{"compound": "EuCdGeSe4", "space_group": "Ama2, No. 40", "method": "DFT-r2SCAN", "volume [Å³/atom]": 27.4}